Computed values

r²SCAN predicts that Mg$_2$AgAl in Amm2 has a colour CIELAB (L*) of 90, a colour CIELAB (a*) of 1, a colour CIELAB (b*) of -2 and a colour CIELAB (C*) of 2.

r²SCAN predicts that SrRh$_3$Al$_2$ in P6/mmm has a colour CIELAB (L*) of 82, a colour CIELAB (a*) of -2, a colour CIELAB (b*) of 6 and a colour CIELAB (C*) of 6.

r²SCAN predicts that Nb$_2$VZn in P4/mmm has a colour CIELAB (L*) of 80, a colour CIELAB (a*) of 2, a colour CIELAB (b*) of 1 and a colour CIELAB (C*) of 2.

r²SCAN gives TlMnSe$_2$ in R$\bar{3}$m a colour CIELAB (L*) of 60, a colour CIELAB (a*) of 3, a colour CIELAB (b*) of -3 and a colour CIELAB (C*) of 4.

r²SCAN gives Cr$_3$Ni$_5$ in Cmmm a colour CIELAB (L*) of 82, a colour CIELAB (a*) of -3, a colour CIELAB (b*) of -2 and a colour CIELAB (C*) of 4.

r²SCAN gives Sr2Cu4AlGe3 in P-4m2 a colour CIELAB (L*) of 79, a colour CIELAB (a*) of -5, a colour CIELAB (b*) of 21 and a colour CIELAB (C*) of 22.

r²SCAN gives Nb$_5$Ga$_{13}$ in Cmmm a colour CIELAB (L*) of 75, a colour CIELAB (a*) of 2, a colour CIELAB (b*) of -2 and a colour CIELAB (C*) of 3.

r²SCAN gives Y$_3$Ga$_3$Ge$_2$ in Cmcm a colour CIELAB (L*) of 76, a colour CIELAB (a*) of 1, a colour CIELAB (b*) of 1 and a colour CIELAB (C*) of 1.

r²SCAN predicts that Ba$_2$Rh$_4$BiSb$_3$ in P$\bar{4}$m2 has a colour CIELAB (L*) of 74, a colour CIELAB (a*) of -2, a colour CIELAB (b*) of 12 and a colour CIELAB (C*) of 12.

r²SCAN predicts that SrAg$_8$In$_3$ in R3m has a colour CIELAB (L*) of 89, a colour CIELAB (a*) of -1, a colour CIELAB (b*) of 4 and a colour CIELAB (C*) of 5.

r²SCAN gives Y$_6$SnGe$_2$S$_3$ in C2/m a colour CIELAB (L*) of 67, a colour CIELAB (a*) of -2, a colour CIELAB (b*) of 2 and a colour CIELAB (C*) of 3.

r²SCAN gives Mg$_2$Ag$_8$Al in Immm a colour CIELAB (L*) of 93, a colour CIELAB (a*) of -2, a colour CIELAB (b*) of 13 and a colour CIELAB (C*) of 14.

r²SCAN gives RhPtGe4 in C2/c a colour CIELAB (L*) of 78, a colour CIELAB (a*) of -1, a colour CIELAB (b*) of 1 and a colour CIELAB (C*) of 1.

r²SCAN predicts that Tb$_2$Ni$_5$C$_3$ in P4/mbm has a colour CIELAB (L*) of 73, a colour CIELAB (a*) of 4, a colour CIELAB (b*) of 5 and a colour CIELAB (C*) of 7.

r²SCAN gives Ti4Mn3Cu in P4/mmm a colour CIELAB (L*) of 78, a colour CIELAB (a*) of -1, a colour CIELAB (b*) of 1 and a colour CIELAB (C*) of 1.

r²SCAN gives Hf$_3$NiAl$_2$C in Fd$\bar{3}$m a colour CIELAB (L*) of 76, a colour CIELAB (a*) of 0.00, a colour CIELAB (b*) of 2 and a colour CIELAB (C*) of 2.

r²SCAN predicts that YPd$_{12}$In$_3$ in P4/mmm has a colour CIELAB (L*) of 84, a colour CIELAB (a*) of -5, a colour CIELAB (b*) of 7 and a colour CIELAB (C*) of 9.

r²SCAN predicts that YHfCu$_2$Sn$_2$ in P$\bar{3}$m1 has a colour CIELAB (L*) of 73, a colour CIELAB (a*) of 4, a colour CIELAB (b*) of 5 and a colour CIELAB (C*) of 6.

r²SCAN predicts that Zr6Pd7Al16 in Fm-3m has a colour CIELAB (L*) of 79, a colour CIELAB (a*) of -1, a colour CIELAB (b*) of 1 and a colour CIELAB (C*) of 1.

r²SCAN gives CaYCu$_3$ in Cmcm a colour CIELAB (L*) of 84, a colour CIELAB (a*) of 4, a colour CIELAB (b*) of 15 and a colour CIELAB (C*) of 15.

r²SCAN predicts that SrCaLa$_2$Co in P4/mmm has a colour CIELAB (L*) of 80, a colour CIELAB (a*) of -2, a colour CIELAB (b*) of 4 and a colour CIELAB (C*) of 5.

r2SCAN+U gives Sr$_4$Nb$_3$MoO$_{12}$ in Im$\bar{3}$m a colour CIELAB (L*) of 57, a colour CIELAB (a*) of -25, a colour CIELAB (b*) of -5 and a colour CIELAB (C*) of 25.

r²SCAN gives HfPd$_2$Au$_2$ in C2/m a colour CIELAB (L*) of 77, a colour CIELAB (a*) of -3, a colour CIELAB (b*) of 2 and a colour CIELAB (C*) of 4.

r²SCAN predicts that Mg3Pd4Pt3P2 in Cmmm has a colour CIELAB (L*) of 82, a colour CIELAB (a*) of 2, a colour CIELAB (b*) of 4 and a colour CIELAB (C*) of 4.